SevenNet-0 (machine-learned potential) predicts that orthorhombic FeMoB2 (Amm2, No. 38) has a GH of 52.69 GPa, a VRH-averaged elastic modulus E of 147.7 GPa, a Voigt-Reuss-Hill Poisson ratio ν_VRH of 0.402, a speed of sound (longitudinal, polycrystalline) of 6.491 km s⁻¹, a transverse acoustic velocity vT in polycrystalline form of 2.631 km s⁻¹ and a Debye temperature derived from elastic moduli of 419.4 K.
MACE-MPA-0 (machine-learned potential) gives orthorhombic Ba2SnGe (Amm2, No. 38) a volume of 37 A^3/atom.
r2SCAN predicts that rhombohedral Ca3Mg2Ni7 (R-3m, No. 166) has a bulk modulus B of 88 GPa.
r2SCAN+rVV10 predicts that C7H6O3S (P21/c) has a per-atom electron population of the occupied C(2p) states of 2.5, a mean energy of the filled carbon 2p states measured from the valence band edge of -5.54 eV, a per-atom electron population of the occupied H(1s) states of 0.7, a mean energy of the filled hydrogen 1s states measured from the valence band edge of -5.89 eV, a per-atom electron population of the occupied O(2p) states of 4.3 and a mean energy of the filled oxygen 2p states measured from the valence band edge of -4.37 eV.
r2SCAN shifted to the HSE06 gap + spin-orbit coupling predicts that orthorhombic Ra3SrPo4 (Cmmm, No. 65) has a refractive index n (λ → ∞) of 2.55, a high-frequency dielectric constant ε∞ of 6.49, an optical constant n at 589 nm of 3.04, a Δn(λ → ∞) of 0.005, an optical birefringence at 589 nm of 0.033 and an absorption threshold for vertical transitions at α = 1 μm⁻¹ of 1.72 eV.
r2SCAN predicts that La3GaO6 (Cmc21) (at 600 K) has a phonon thermal conductivity in the a direction inside one 100 nm grain of 1.4 W/(m K), an intragrain lattice thermal conductivity along b for a grain size of 100 nm of 1.3 W/(m K) and a phonon thermal conductivity in the c direction inside one 100 nm grain of 1.8 W/(m K).
r2SCAN predicts that monoclinic BaPt(PO4)2 (C2/m, No. 12) (at a temperature of 300 K) has a frequency at 50% cumulative lattice thermal conductivity for 100 nm grains of 86 1/cm and a frequency at 90% cumulative lattice thermal conductivity for 100 nm grains of 306 1/cm.
HSE06 predicts that Ni5Co2Sn (I4/mmm) (at 2.5 GPa) has a magnetic moment per atom of 0.9 μB per atom.
r2SCAN gives Sc3TeSe2 (Immm) a per-atom electron population of the occupied Se(4p) states of 4.7 and an EF-referenced center of mass of the occupied Se 4p partial DOS of -5.30 eV.
r2SCAN+rVV10 gives rhombohedral TlAcI (R-3m, No. 166) (at a temperature of 300 K) a median speed of the phonons responsible for heat conduction along the easiest heat-flow direction of 0.97 km s⁻¹ and a median lifetime of heat-carrying phonons along the direction of highest thermal conductivity of 27 ps.
PBEsol predicts that triclinic LiAgZnSiSe3Te (P1, No. 1) has a bulk modulus B of 45 GPa.
HSE06, on the structure from r2SCAN predicts that Gd2InSbO7 (Imma) has a high-frequency dielectric constant ε∞ of 3.94.